Simulation summary

We ran r²SCAN+rVV10 with HSE06 band edges on C2/c Ba2ZnO3(010) on R3m GeTe(11-20) and found that its conduction band offset ΔE_c (positive if lower in GeTe) is 3.55 eV. When the BaMg2Bi2(10-11) [P-3m1]/SrMg2Sb2(10-11) [P-3m1] interface is calculated with r²SCAN+rVV10 with HSE06 band edges, the conduction band offset ΔE_c (positive if lower in SrMg2Sb2) is 0.03 eV. We ran r²SCAN+rVV10 with HSE06 band edges on the BaMg2Bi2(10-11) [P-3m1]/RuGa2(111) [Fddd] interface and found that its conduction band offset ΔE_c (positive if lower in RuGa2) is -0.35 eV.